Simulation summary

A configurationally random alloy of BeₓMn₁₋ₓSe (x = 0.5) (space group No. 216) was studied in r²SCAN, where its mean magnitude of m_s(Mn) inside atomic spheres equals 4.22 μB.